Calculated properties

We ran HSE06 on NaInTe2 [I-42d] and found that its magnetic moment is 0.00 Bohr magnetons per atom.

We ran PBE on D022 NbAl3 [#139] and found that its density of states N(E) averaged over approximately EF ± 0.2 eV is 0.137 states/eV per atom.

We ran r2SCAN on tetragonal KReO4(CO2) [#82] and found that its mean atomic volume is 24.9 A^3/atom.

We ran r2SCAN+rVV10 on LuHBr2 [P21/m] and found that its mass density is 6.35 g/cm^3 and its cohesive energy per atom is 4.05 eV/atom.

When LuOF [R-3m] is calculated with r2SCAN, the ε_elec from r2SCAN is 3.31.

We ran r2SCAN+D4 on orthorhombic Bi6O13 [#44] and found that its mass density is 7.73 g/cm^3 and its energy above the convex hull of competing phases is 156 meV/atom.

We ran PBEsol on rhombohedral BeZnSe2 [#160] (biaxial ε∥ = +1.5%, (0001) plane) and found that its strain component in the direction normal to (0001) is -0.784 %.

When tetragonal Cs2In3 [#139] is calculated with r2SCAN+rVV10, the E_f is -0.31 eV/atom.

We ran r2SCAN on C15 TaV2 (remark: doubtful) and found that its EPC constant λ is 1.169 and its mean free path le of conduction electrons at 300 K is 1.420 nm.

We ran PBE on orthorhombic ordered In0.75Al0.25As0.5P0.5 [#25] (periodic 2/2 multilayer) and found that its mean As–neighbor distance (4 nearest neighbors) is 2.610 Å.

When orthorhombic ordered Ta0.5Nb0.5B [#38] is calculated with PBE, the mass density is 10.75 g/cm^3, the energy above the convex hull of competing phases is -3 meV/atom, the cohesive energy per atom is 7.72 eV/atom and the density of states at the Fermi energy is 0.24 per eV per atom.

When NSOF5 [P-1] is calculated with r2SCAN+D4, the E_f is -1.27 eV/atom.

When rock salt ThN is calculated with r2SCAN, the minimum over directions of the r2SCAN phonon-limited resistivity ρ at 300 K is 21.23 μΩ cm, the ρ_max/ρ_min over crystal directions in r2SCAN is 1, the electrical resistivity due to phonon scattering at 77 K, calculated with Ziman's formula and the r2SCAN functional is 2.64 μΩ cm, the temperature coefficient of the phonon-limited resistivity at 300 K in r2SCAN is 0.39 % per K, the Drude relaxation time at 300 K is 5.2 fs and the r2SCAN plasma frequency is 6.67 eV.

When trigonal Zr3Pd3BeSb2 [#156] is calculated with r2SCAN, the magnetic moment is 0.00 Bohr magnetons per atom.

In the lab, TiO (C2/m) shows a density of 4.93 g/cm³ (α, monoclinic, theoretical density). When α-TiO is calculated with r2SCAN+U, the mass density is 4.77 g/cm^3 and the energy above the convex hull of competing phases is 19 meV/atom.

When triclinic NaCo2F8 [#2] is calculated with r2SCAN+U, the calculated min. direct gap is 1.86 eV.